Simulation summary

Neutral oxygen in an interstitial position in Y2ScAu2 intermetallic (P4/mbm, tetragonal) (30-atom cell, from the pure elements) was studied in MACE-MPA-0 (machine-learned potential), where its E_form equals -6.06 eV. Oxygen substituting for phosphorus in InCdPS (R3m, rhombohedral) was studied in r²SCAN+rVV10 with HSE06 band edges, where its emission bandwidth at room temperature for hole capture by a center of charge 0 equals 0.22 eV. Within r2SCAN, Nb6C2ON3 (Cm, monoclinic) (-1.2% biaxial strain in the (001) plane) is found to have a lowest zone-center optical phonon frequency (negative if imaginary) of 186.4 cm⁻¹. Within HSE06, YAuSi (P63/mmc) is found to have a calculated electronic band gap of 0.00 eV. Within r²SCAN+rVV10, orthorhombic SiS2 (at 600 K) is found to have a frequency at which the normalised accumulated lattice thermal conductivity reaches 50% of 146 cm⁻¹ and a frequency at which the normalised accumulated lattice thermal conductivity reaches 90% of 326 cm⁻¹. When Cr2NiO4 (Fd-3m) is measured, a = 8.316 Å (spinel). Within PBE, nichromite (Cr2NiO4) is found to have a lattice parameter along the a axis of 8.333 Å. GaInO3 II was studied in r²SCAN shifted to the HSE06 gap, where its static refractive index n(0) equals 1.94, its optical dielectric constant equals 3.76, its refractive index at 589 nm equals 1.98, its static electronic birefringence equals 0.022, its birefringence (λ = 589 nm) equals 0.013 and its Abbe coefficient equals 30. GaAgGeSe4 (I-4, tetragonal) was studied in r²SCAN with spin–orbit coupling, where its undoped thermopower S at 900 K with relaxation time inversely proportional to the DOS equals -846 μV K⁻¹. Within r2SCAN, Fe3GaSn2 (P6/mmm) is found to have a lightness (L*) of 77, a redness (a*) of -1, a b* coordinate in CIELAB colour space of 2 and a metric chroma C*_ab of 3. Within r²SCAN+rVV10, La3P2Se (P-3m1, trigonal) is found to have a K_0 of 77 GPa. the β-Ca3N2(10-14) surface was studied in r2SCAN, where its surface energy σ equals 1.07 J/m². tetragonal TaP(001)/tetragonal CdZnTe2(100) [zincblende (110)] was studied in r²SCAN+rVV10, where its minimum distance across the interface d_min equals 2.82 Å. Sr3Cr(BO3)3 (R-3) was studied in r²SCAN+U, where its pressure coefficient of the band gap dE_g/dP equals 21.9 meV/GPa, its calculated band-gap deformation potential dE_g/d ln V equals -2.19 eV, its calculated dE_g^dir/d ln V equals -2.46 eV, its log-log slope of magnetic moment versus volume equals 0.07 and its bulk modulus under hydrostatic loading equals 99.6 GPa. Pm-3m KMgF3(110) on P63/mmc InGaO3(11-20) was studied in r²SCAN+rVV10, where its interface separation energy equals 1.08 J/m², its minimum distance across the interface d_min equals 1.90 Å and its interfacial dipole energy equals 0.939 eV. Within PBEsol, phosphorus substituting for carbon in manganese zinc carbide Mn3ZnC (Pm-3m, cubic) (25% P) is found to have a density of states within about 0.4 eV of the Fermi energy of 0.968 states/eV per atom, a spin polarisation near the Fermi level of -18.95 %, a total spin magnetic moment of the cell of 20.75 Bohr magnetons and a largest local spin magnetic moment μ_spin of 1.729 Bohr magnetons. the gadolinium nickel oxide GdNiO3 (R-3c, rhombohedral) was studied in PBEsol+SOC, where its density of states within about 0.2 eV of the Fermi energy equals 0.376 states/eV per atom, its largest local spin magnetic moment μ_spin equals 6.742 Bohr magnetons and its largest magnitude of the atomic orbital moment μ_L equals 0.020 Bohr magnetons.